| compound | symmetry | functional | cell volume (Z = 2) [Å³] |
|---|---|---|---|
| Pd4Cu3Ge | I4/mmm, no. 139 | PBEsol | 213.2 |